Simulation summary

Task: estimate the hybrid DFT (HSE06) result for Fr2AgF6 (I4/mmm).
Answer: largest sphere-integrated Ag moment magnitude 0.38 μB and largest sphere-integrated F moment magnitude 0.17 μB

Task: estimate the hybrid DFT (HSE06) result for InVI$_{4}$ (No. 12).
Answer: largest sphere-integrated V moment magnitude 2.64 μB, largest sphere-integrated In moment magnitude 0.26 μB and largest sphere-integrated I moment magnitude 0.11 μB